DFT results

Ba5P2O2 (Ima2), O vacancy, site 4a at 0 0 0.4 | DD-RSH-CAM | transition level above valence band (+2/+1): 0.71 eV | transition level below conduction band (+2/+1): 1.48 eV | transition level above valence band (+1/0): 1.72 eV | transition level below conduction band (+1/0): 0.47 eV | transition level above valence band (0/-1): 1.98 eV | transition level below conduction band (0/-1): 0.21 eV
Cu2CdSnTe3S (Cm), F on S's site | r²SCAN+rVV10 with HSE06 band edges | transition level above valence band (+1/-1): 0.44 eV | transition level below conduction band (+1/-1): 0.28 eV
Zn₃MgO₄ (Cm), N-for-O substitution (N_O), site at 0.31 0 0.3, multiplicity 2, Wyckoff letter a | HSE06 hybrid DFT (remark: further charges may be stable) | transition level above valence band (0/-1): 1.64 eV | transition level below conduction band (0/-1): 1.44 eV
Ca3WO6 (R-3), La on Ca's site | r²SCAN with HSE06 band edges (remark: further charges may be stable) | transition level above valence band (+1/0): 3.75 eV | transition level below conduction band (+1/0): 1.12 eV
H-lanthanum borate, Mg-for-La substitution (Mg_La) | DD-RSH-CAM (remark: further charges may be stable) | transition level above valence band (0/-1): 1.90 eV | transition level below conduction band (0/-1): 6.22 eV
NaKTe (Pnma), native Te interstitial (Teᵢ) | r²SCAN+rVV10 with HSE06 band edges | transition level above valence band (+2/+1): 0.04 eV | transition level below conduction band (+2/+1): 2.85 eV | transition level above valence band (+1/0): 0.43 eV | transition level below conduction band (+1/0): 2.46 eV | transition level above valence band (0/-2): 2.57 eV | transition level below conduction band (0/-2): 0.33 eV
CdCsP₃O₉ (Pnma), Cd vacancy (V_Cd) | r²SCAN with HSE06 band edges (remark: further charges may be stable) | transition level above valence band (-1/-2): 2.79 eV | transition level below conduction band (-1/-2): 3.64 eV
alpha-NaFeO2-type SrHfN2 (R-3m), Li on Sr's site | r²SCAN with HSE06 band edges | transition level above valence band (+3/-1): 0.24 eV | transition level below conduction band (+3/-1): 0.95 eV
InMgYS₄ (Imma), Li-for-Mg substitution (Li_Mg) | r²SCAN with HSE06 band edges | transition level above valence band (+3/0): 0.46 eV | transition level below conduction band (+3/0): 1.26 eV | transition level above valence band (0/-1): 0.61 eV | transition level below conduction band (0/-1): 1.11 eV
monoclinic HfO2 (P21/c), N on O's site next to a vacancy of O | HSE06 hybrid DFT (remark: N_O–v_O(+6) may not be converged; the host may rearrange around N_O–v_O(+5)) | transition level above valence band (+6/+5): 0.98 eV | transition level below conduction band (+6/+5): 4.70 eV
SrMgP3O2N5 (P21/c), S on N's site, site 4e at 0.01 0.7 0.8 | HSE06 hybrid DFT | transition level above valence band (+1/-1): 3.84 eV | transition level below conduction band (+1/-1): 1.77 eV
SnSr₂ (Pnma), Li-for-Sr substitution (Li_Sr), on the 4c site with fractional coordinates (0.15, 0.25, 0.57) | DD-RSH-CAM | transition level above valence band (0/-1): 0.01 eV | transition level below conduction band (0/-1): 0.54 eV
Cs2LiScCl6 (R-3m), Mg on Sc's site, site 3a at 0 0 0 | HSE06 hybrid DFT (remark: further charges may be stable) | transition level above valence band (+1/-1): 0.80 eV | transition level below conduction band (+1/-1): 4.62 eV
Cd₃MgS₄ (P4̄3m), interstitial H (Hᵢ) | DD-RSH-CAM | transition level above valence band (+1/-1): 2.75 eV | transition level below conduction band (+1/-1): 0.63 eV
parawollastonite (calcium metasilicate), native Si interstitial (Siᵢ) | r²SCAN with HSE06 band edges | transition level above valence band (+4/+2): 2.54 eV | transition level below conduction band (+4/+2): 4.17 eV | transition level above valence band (+2/0): 4.63 eV | transition level below conduction band (+2/0): 2.07 eV | transition level above valence band (0/-1): 4.91 eV | transition level below conduction band (0/-1): 1.80 eV
ZnCd₂Te₃ (Cc), interstitial H (Hᵢ) | HSE06 hybrid DFT | transition level above valence band (+1/-1): 1.14 eV | transition level below conduction band (+1/-1): 0.63 eV
alpha-V2O5 (Pmmn), S on O's site, site 4e at 0.25 0.1 0.49 | DD-RSH-CAM (remark: further charges may be stable) | transition level above valence band (+4/0): 2.99 eV | transition level below conduction band (+4/0): 1.49 eV
non-crystalline Al₄₀O₆₀, Co-for-Al substitution (Co_Al), arithmetic mean over sites | HSE06 hybrid DFT (remark: this method failed its lab check; a learned potential made the glass) | transition level above valence band (+1/0): 0.52 eV | transition level below conduction band (+1/0): 4.95 eV | transition level above valence band (0/-1): 2.09 eV | transition level below conduction band (0/-1): 3.37 eV
MgCaBaAsP (Cmc2₁), O-for-P substitution (O_P) | HSE06 hybrid DFT | transition level above valence band (+1/0): 1.24 eV | transition level below conduction band (+1/0): 0.08 eV
Cd₂TeSe (I4̄2d), vanadium-for-Cd substitution | r²SCAN+rVV10 with HSE06 band edges | transition level above valence band (+1/0): 1.06 eV | transition level below conduction band (+1/0): 0.41 eV
SrCuTeF (P4/nmm), Tb on Sr's site | DD-RSH-CAM (remark: 4f levels left out) | transition level above valence band (+1/0): 2.49 eV | transition level below conduction band (+1/0): 0.75 eV | transition level above valence band (0/-1): 2.55 eV | transition level below conduction band (0/-1): 0.69 eV
beta-gallium oxide (C2/m), C-for-O substitution (C_O), atomic position 4i: 0.5, 0, 0.76 | HSE06 hybrid DFT (remark: further charges may be stable) | transition level above valence band (0/-1): 3.72 eV | transition level below conduction band (0/-1): 0.49 eV
cristobalite-like germanium diselenide (I4̄2d), Se vacancy (V_Se) | HSE06 hybrid DFT | transition level above valence band (+2/0): 0.33 eV | transition level below conduction band (+2/0): 2.13 eV | transition level above valence band (0/-1): 1.58 eV | transition level below conduction band (0/-1): 0.88 eV | transition level above valence band (-1/-2): 1.65 eV | transition level below conduction band (-1/-2): 0.81 eV
monoclinic ZrO2 (P21/c), Sr on Zr's site next to interstitial F | HSE06 hybrid DFT (remark: Sr_Zr–F_i(-1) can rearrange into a lower defect; the host may rearrange around Sr_Zr–F_i(-1); Sr_Zr–F_i can rearrange into a lower defect) | transition level above valence band (-1/-3): 2.24 eV | transition level below conduction band (-1/-3): 2.96 eV